Calculated properties

Formula	Symmetry	Functional	Formation energy relative to the convex hull [meV atom⁻¹]	Cohesive energy Ec [eV per atom]	DOS at the Fermi level [per eV per atom]	Bare Sommerfeld coefficient [mJ/(mol K²)]	ρ [g/cc]
Cr2NiRu	I4/mmm	r²SCAN	83	4.40	1.05	9.88	8.79